{"formula": "Cd₃S₂Se (101̄0) surface", "sg": "P6₃mc", "case": "3.6 Å thin film", "xc": "HSE06", "mean distance to the nearest neighbour [Å]": 2.483, "distance between the film's outermost nuclei [Å]": 2.581, "shortest distance between two atoms [Å]": 2.459}
{"formula": "lithium scandium osmium oxide (Li₂ScOsO₆)", "sg": "P2₁/c", "xc": "r²SCAN", "magnetisation [T]": 0.11, "spin polarisation at Fermi level [%]": 79}
{"formula": "sodium iron oxide (NaFe₂O₃)", "sg": "P2₁/m", "xc": "r²SCAN+U shifted to the HSE06 gap", "refractive index at 589 nm (nearly perpendicular to the ab plane)": 2.15, "refractive index at 589 nm (at 4° from a)": 2.34, "refractive index at 589 nm (along b)": 2.37}
{"formula": "intermetallic ZrNb₄Mo", "sg": "C2/m", "xc": "r²SCAN", "interband ε2 (3 eV)": 19, "interband ε2 (5 eV)": 16}
{"formula": "Ti4SbN2S", "sg": "P-6m2", "xc": "r²SCAN", "formation energy [eV per atom]": -1.47}
{"formula": "intermetallic Y₄PdNi (001) surface", "sg": "C2/c", "case": "7.7 Å thin film", "xc": "r²SCAN", "computed band gap [eV]": 0.00}
{"formula": "calcium mercury fluoride (CaHgF₆)", "sg": "R3̄", "xc": "r²SCAN", "effective density of valence states at 300 K [per cm³]": 1.2e+21, "distance to the next valence band of its spin [eV]": 0.00, "distance to the valence top of the other spin [eV]": 0.65}
{"formula": "barium copper scandium oxide (Ba₃Cu₃Sc₄O₁₂)", "sg": "I4/mcm", "xc": "r²SCAN", "elastic constant (C11) [GPa]": 216, "elastic constant (C12) [GPa]": 106, "elastic constant (C13) [GPa]": 80.1, "elastic constant (C33) [GPa]": 239, "elastic constant (C44) [GPa]": 68.3, "elastic constant (C66) [GPa]": 80.5}
{"formula": "intermetallic MnNi₆Al", "sg": "P4/mmm", "xc": "r²SCAN", "unscreened plasma energy of free electrons [eV]": 5.24, "least unscreened plasma energy over polarisations [eV]": 5.17, "lowest plasmon [eV]": 12.22, "plasmonic quality −ε1/ε2 at 633 nm": 0.02, "sunlight absorbed by an opaque piece [%]": 36, "daylight through a 10 nm film [%]": 16}
{"formula": "scandium oxychloride", "sg": "Pmmn", "case": "600 K", "xc": "r²SCAN+rVV10", "lattice thermal conductivity (a) [W/(m K)]": 6.2}
{"formula": "potassium silver cadmium fluoride (K₄AgCd₃F₁₂)", "sg": "Im3̄m", "xc": "r²SCAN", "formation energy [eV per atom]": -2.50}
{"formula": "barium manganese sulfide (BaMnS₃)", "sg": "Pnma", "xc": "r²SCAN", "formation energy [eV per atom]": -1.49}
{"formula": "HfNi2Rh", "sg": "P4/mmm", "xc": "r²SCAN", "sizes of spin moments (with spin-orbit coupling, Ni) [μB]": 0.38, "sizes of spin moments (with spin-orbit coupling, Rh) [μB]": 0.17, "net spin moment (with spin-orbit coupling) [μB per formula unit]": 0.70}
{"formula": "magnesium aluminum antimonide (Mg₃Al₂Sb₂)", "sg": "R3̄m", "xc": "r²SCAN+rVV10", "net magnetic moment [μB per atom]": 0.00}
{"formula": "anatase (titania)", "case": "nitrogen-aluminum pair (N(O)–Al(Ti))", "xc": "r²SCAN", "remark": "Al_Ti–N_O(+6) may not be converged", "transition level above valence band (+6/+4) [eV]": 1.04}
{"formula": "potassium erbium oxide (KErO₂)", "sg": "R3̄m", "case": "nitrogen replacing oxygen (N(O))", "xc": "r²SCAN with HSE06 band edges", "emission width at 300 K (electron capture at charge 0) [eV]": 0.62}
{"formula": "AlO₈RbSi₃", "sg": "P1̄", "xc": "r²SCAN", "nearest neighbours (Si–O) [Å]": 1.59, "nearest neighbours (Al–O) [Å]": 1.74, "nearest neighbours (Rb–O) [Å]": 2.97}
{"formula": "O₉P₂Te₂", "sg": "Cc", "xc": "r²SCAN with the gap of HSE06, with independent particles", "film's extinction coefficient k at 532 nm": 0.00, "film's refractive index n at 532 nm": 1.93}
{"formula": "intermetallic BaAgGa₁₁", "sg": "C2/m", "xc": "r²SCAN", "resistivity times mean free path along worst axis [×10⁻¹⁶ Ω m²]": 16.7}
{"formula": "barium neodymium indium oxide (BaNdInO₄)", "sg": "P2₁/c", "xc": "r²SCAN shifted to the HSE06 gap", "refractive index at 589 nm (at 4° from c)": 2.02, "refractive index at 589 nm (along b)": 2.03, "refractive index at 589 nm (nearly perpendicular to the bc plane)": 2.04}
{"formula": "SrLaAgTe2S", "sg": "Cmcm", "xc": "HSE06+SOC", "undoped Seebeck coefficient (900 K) [μV/K]": -34}
{"formula": "nickel antimonide (Ni₃Sb)", "sg": "I4/mmm", "xc": "PET-OMat-S (machine-learned potential)", "lowest optical phonon at the zone centre (negative if imaginary) [cm⁻¹]": 137.9}
{"formula": "intermetallic Ta₃Mo", "sg": "P4/nmm", "xc": "r²SCAN", "volume [Å³ per atom]": 17.3}
{"formula": "francium rubidium tantalum oxide (FrRb₂TaO₄)", "sg": "I4̄2m", "case": "under biaxial strain of +1% in the (001) plane", "xc": "DD-PBE0", "computed band gap [eV]": 6.58}
{"formula": "Cl₄Cs₂I₂Ta", "sg": "I4/mmm", "xc": "r²SCAN+rVV10", "computed least direct gap [eV]": 0.28, "computed band gap with spin-orbit coupling [eV]": 0.12}
{"formula": "intermetallic Ca₃Au₃Al₈", "sg": "C2/m", "xc": "r²SCAN", "remark": "metallic, and in good metals electrons carry most of the heat", "bulk over shear modulus": 1.75, "longitudinal sound speed [km/s]": 5.00, "transverse sound speed [km/s]": 2.85, "mean sound speed [km/s]": 3.16, "Debye temperature [K]": 350, "minimum lattice thermal conductivity [W/(m K)]": 0.82}
{"formula": "francium potassium lutetium iodide (Fr₂KLuI₆)", "sg": "Fm3̄m", "xc": "HSE06", "computed least direct gap [eV]": 4.57, "computed band gap with spin-orbit coupling [eV]": 4.32, "computed least direct gap with spin-orbit coupling [eV]": 4.32}
{"formula": "intermetallic Co₃InSn₂ (101̄3) surface", "sg": "P6/mmm", "xc": "r²SCAN+rVV10", "work function [eV]": 4.48}
{"formula": "VRuRhGa", "sg": "F-43m", "xc": "r²SCAN+SOC", "orbital moments (spins along a, V) [μB]": -0.003, "orbital moments (spins along a, Ru) [μB]": 0.015, "orbital moments (spins along a, Rh) [μB]": -0.012}
{"formula": "Rb5Tl3O", "sg": "Cmcm", "xc": "r²SCAN shifted to the HSE06 gap", "refractive index at long wavelengths": 3.70, "electronic permittivity": 13.7, "refractive index at 589 nm": 2.25, "birefringence at long wavelengths": 0.973, "birefringence at 589 nm": 1.499, "onset of direct absorption at 1 per μm [eV]": 0.80}
{"formula": "gadolinium iodide (GdI)", "sg": "R3̄m", "xc": "r²SCAN+rVV10", "mean Bader basin volume (Gd) [Å³]": 29.3, "mean Bader basin volume (I) [Å³]": 42.6}
{"formula": "cadmium zinc oxide (CdZn₃O₄)", "sg": "Pmn2₁", "case": "cadmium vacancy (V(Cd))", "xc": "r²SCAN with HSE06 band edges", "transition level above valence band (-1/-2) [eV]": 1.21, "transition level below conduction band (-1/-2) [eV]": 0.77}